Computed values

Holes in orthorhombic strontium peroxide (SrO₂) (space group #62) was studied in HSE06 + spin-orbit coupling, where its Seebeck coefficient at 300 K (doping 1e+18 per cm³) equals 652 μV/K, its Seebeck coefficient at 300 K (doping 1e+19 per cm³) equals 455 μV/K, its Seebeck coefficient at 300 K (doping 1e+20 per cm³) equals 268 μV/K and its Seebeck coefficient at 300 K (doping 1e+21 per cm³) equals 138 μV/K. Within r²SCAN + spin-orbit coupling, electrons in orthorhombic AsLaTe (space group #62) (remark: The undoped crystal's own electrons and holes change the coefficient by 10 μV/K or more up to 10¹⁸ per cm³ at 300 K, up to 10¹⁹ at 600 K and up to 10²⁰ at 900 K, and the second set's often at heavier doping and lower temperature too. Those values hang on the gap, and on giving electrons and holes the same relaxation time. r2SCAN usually makes a gap too narrow. HSE06 gives these bands a gap of 0.39 eV) is found to have a Seebeck coefficient at 300 K (doping 1e+18 per cm³) of -326 μV/K, a Seebeck coefficient at 300 K (doping 1e+19 per cm³) of -178 μV/K, a Seebeck coefficient at 300 K (doping 1e+20 per cm³) of -67 μV/K and a Seebeck coefficient at 300 K (doping 1e+21 per cm³) of -34 μV/K. Holes in RhP3 (space group Im-3) was studied in HSE06 + spin-orbit coupling, where its Seebeck coefficient at 300 K (doping 1e+18 per cm³) equals -16 μV/K, its Seebeck coefficient at 300 K (doping 1e+19 per cm³) equals 2 μV/K and its Seebeck coefficient at 300 K (doping 1e+20 per cm³) equals 24 μV/K. Electrons in tetragonal AgCu₂PSe₄ (space group #121) was studied in r²SCAN + spin-orbit coupling (remark: The undoped crystal's own electrons and holes change the coefficient by 10 μV/K or more up to 10¹⁹ per cm³ at 900 K, and the second set's often at heavier doping and lower temperature too. Those values hang on the gap, and on giving electrons and holes the same relaxation time. r2SCAN usually makes a gap too narrow. HSE06 gives these bands a gap of 1.22 eV), where its Seebeck coefficient at 300 K (doping 1e+18 per cm³) equals -207 μV/K, its Seebeck coefficient at 300 K (doping 1e+19 per cm³) equals -75 μV/K, its Seebeck coefficient at 300 K (doping 1e+20 per cm³) equals -68 μV/K and its Seebeck coefficient at 300 K (doping 1e+21 per cm³) equals -38 μV/K. Within HSE06 + spin-orbit coupling, holes in rhombohedral BiAlO3 (space group R3c) is found to have a Seebeck coefficient at 300 K (doping 1e+18 per cm³) of 709 μV/K, a Seebeck coefficient at 300 K (doping 1e+19 per cm³) of 511 μV/K, a Seebeck coefficient at 300 K (doping 1e+20 per cm³) of 316 μV/K and a Seebeck coefficient at 300 K (doping 1e+21 per cm³) of 143 μV/K. Electrons in monoclinic BiCa₂F (space group #14) was studied in r²SCAN + spin-orbit coupling (remark: The undoped crystal's own electrons and holes change the coefficient by 10 μV/K or more up to 10¹⁸ per cm³ at 900 K, and the second set's often at heavier doping and lower temperature too. Those values hang on the gap, and on giving electrons and holes the same relaxation time. r2SCAN usually makes a gap too narrow), where its Seebeck coefficient at 300 K (doping 1e+18 per cm³) equals -466 μV/K, its Seebeck coefficient at 300 K (doping 1e+19 per cm³) equals -274 μV/K, its Seebeck coefficient at 300 K (doping 1e+20 per cm³) equals -121 μV/K and its Seebeck coefficient at 300 K (doping 1e+21 per cm³) equals -57 μV/K. Holes in ZrCl4 (space group P2/c) was studied in HSE06 + spin-orbit coupling, where its Seebeck coefficient at 300 K (doping 1e+18 per cm³) equals 688 μV/K, its Seebeck coefficient at 300 K (doping 1e+19 per cm³) equals 490 μV/K, its Seebeck coefficient at 300 K (doping 1e+20 per cm³) equals 295 μV/K and its Seebeck coefficient at 300 K (doping 1e+21 per cm³) equals 124 μV/K. Within HSE06 + spin-orbit coupling, holes in triclinic SrZn(OH)₄·H₂O (space group #2) (remark: The holes are so heavy that they may hop rather than move in bands, which the calculation assumes) is found to have a Seebeck coefficient at 300 K (doping 1e+18 per cm³) of 763 μV/K, a Seebeck coefficient at 300 K (doping 1e+19 per cm³) of 565 μV/K, a Seebeck coefficient at 300 K (doping 1e+20 per cm³) of 367 μV/K and a Seebeck coefficient at 300 K (doping 1e+21 per cm³) of 173 μV/K. Within r²SCAN + spin-orbit coupling, holes in tetragonal BF₅Li₂ (space group #141) (remark: The holes are so heavy that they may hop rather than move in bands, which the calculation assumes) is found to have a Seebeck coefficient at 300 K (doping 1e+18 per cm³) of 877 μV/K, a Seebeck coefficient at 300 K (doping 1e+19 per cm³) of 678 μV/K, a Seebeck coefficient at 300 K (doping 1e+20 per cm³) of 480 μV/K and a Seebeck coefficient at 300 K (doping 1e+21 per cm³) of 281 μV/K. Holes in orthorhombic Na₂S₂Zn (space group #72) was studied in r²SCAN + spin-orbit coupling, where its Seebeck coefficient at 300 K (doping 1e+18 per cm³) equals 625 μV/K, its Seebeck coefficient at 300 K (doping 1e+19 per cm³) equals 428 μV/K, its Seebeck coefficient at 300 K (doping 1e+20 per cm³) equals 242 μV/K and its Seebeck coefficient at 300 K (doping 1e+21 per cm³) equals 95 μV/K. Holes in tetragonal NiRuSb₂Zr₂ (space group #122) was studied in HSE06 + spin-orbit coupling, where its Seebeck coefficient at 300 K (doping 1e+18 per cm³) equals 459 μV/K, its Seebeck coefficient at 300 K (doping 1e+19 per cm³) equals 272 μV/K, its Seebeck coefficient at 300 K (doping 1e+20 per cm³) equals 138 μV/K and its Seebeck coefficient at 300 K (doping 1e+21 per cm³) equals 86 μV/K. Within HSE06 + spin-orbit coupling, holes in orthorhombic As₃Ga₃In₂S₃ (space group #25) is found to have a Seebeck coefficient at 300 K (doping 1e+18 per cm³) of 432 μV/K, a Seebeck coefficient at 300 K (doping 1e+19 per cm³) of 233 μV/K, a Seebeck coefficient at 300 K (doping 1e+20 per cm³) of 49 μV/K and a Seebeck coefficient at 300 K (doping 1e+21 per cm³) of 49 μV/K. Holes in trigonal AlGeP (space group #156) was studied in HSE06 + spin-orbit coupling, where its Seebeck coefficient at 300 K (doping 1e+18 per cm³) equals 392 μV/K, its Seebeck coefficient at 300 K (doping 1e+19 per cm³) equals 207 μV/K, its Seebeck coefficient at 300 K (doping 1e+20 per cm³) equals 72 μV/K and its Seebeck coefficient at 300 K (doping 1e+21 per cm³) equals 20 μV/K. Electrons in trigonal GST-147 was studied in HSE06 + spin-orbit coupling, where its Seebeck coefficient at 300 K (doping 1e+18 per cm³) equals -221 μV/K, its Seebeck coefficient at 300 K (doping 1e+19 per cm³) equals -106 μV/K and its Seebeck coefficient at 300 K (doping 1e+20 per cm³) equals -53 μV/K. Within r²SCAN + spin-orbit coupling, holes in CaCuN (space group P42/mmc) (remark: The undoped crystal's own electrons and holes change the coefficient by 10 μV/K or more up to 10¹⁹ per cm³ at 600 K and up to 10²⁰ at 900 K, and the second set's often at heavier doping and lower temperature too. Those values, of which some even have their sign reversed, hang on the gap, and on giving electrons and holes the same relaxation time. r2SCAN usually makes a gap too narrow. HSE06 gives these bands a gap of 1.36 eV) is found to have a Seebeck coefficient at 300 K (doping 1e+18 per cm³) of 756 μV/K, a Seebeck coefficient at 300 K (doping 1e+19 per cm³) of 558 μV/K, a Seebeck coefficient at 300 K (doping 1e+20 per cm³) of 360 μV/K and a Seebeck coefficient at 300 K (doping 1e+21 per cm³) of 171 μV/K. Within HSE06 + spin-orbit coupling, electrons in monoclinic GePtSe₃ (space group #12) is found to have a Seebeck coefficient at 300 K (doping 1e+18 per cm³) of -371 μV/K, a Seebeck coefficient at 300 K (doping 1e+19 per cm³) of -182 μV/K, a Seebeck coefficient at 300 K (doping 1e+20 per cm³) of -50 μV/K and a Seebeck coefficient at 300 K (doping 1e+21 per cm³) of -45 μV/K.